Computed values

[r2SCAN+rVV10] uranyl sulfate [No. 12]: net spin moment = 0.0 μB/atom
[DFT (PBEsol)] WC-type molybdenum monocarbide, +2% biaxial strain in the (10-10) plane: lowest zone-center optical phonon frequency (negative if imaginary) = 491.5 1/cm
[r2SCAN+rVV10 shifted to the HSE06 gap] CsAtCl6 [No. 166]: long-wavelength index of refraction = 2.10, high-frequency dielectric constant ε∞ = 4.43, real refractive index (589 nm) = 2.25, birefringence in the long-wavelength limit = 0.070, birefringence value (Δn) at λ = 589 nm = 0.086, Abbe number = 9.2
[r2SCAN meta-GGA] Ir2MnGa [P4/mmm]: n(Ir 5d) per atom summed over filled states = 8.1, DOS-weighted average of E − EF over occupied Ir 5d states = -3.24 eV, n(Mn 3d) per atom summed over filled states = 5.5, DOS-weighted average of E − EF over occupied Mn 3d states = -3.00 eV, n(Ga 4s) per atom summed over filled states = 1.1, DOS-weighted average of E − EF over occupied Ga 4s states = -8.27 eV
[r2SCAN meta-GGA] FeCo2Zn(2 1 0) [No. 225]: E_surf = 2.2 J m-2
[r2SCAN meta-GGA] ordered Hf0.1875Zr0.8125 [No. 38]: hafnium 5d density of states at the Fermi energy per eV per hafnium atom = 0.53, zirconium 4d density of states at the Fermi energy per eV per zirconium atom = 0.67
[revPBE] zinc gallate spinel: elastic stiffness coefficient c33 = 220 GPa, elastic stiffness coefficient c44 = 104 GPa, elastic stiffness coefficient c66 = 104 GPa
[HSE06 hybrid DFT] C10H18O7 [No. 4]: computed minimum direct energy gap = 6.65 eV, computed Eg (with SOC) = 6.63 eV